formula & symmetry & method & DMFT-calculated visible light transmission (VLT) through a 10 nm metal layer [%] & band gap in the paramagnetic state (DMFT optics) [eV] & ∫σ_DMFT(ω)dω/∫σ_band(ω)dω for ħω below 0.5 eV [%] & α(5000 nm) from DMFT [per μm] & 5000 nm optical reflectivity within DMFT [%] & solar-weighted absorptance of a smooth, flat surface from dynamical mean-field theory [%] \\
\hline
Heusler Co2VSi & - & r2SCAN+DMFT at 600 K with a fixed double counting & 11 & 0.0 & 76 & 28.1 & 86 & 43.1 \\
hexagonal Fe3Ni13 & P-6m2 & r2SCAN+DMFT at 600 K with a fixed double counting & 26 & 0.0 & 67 & 35.9 & 87 & 30.4 \\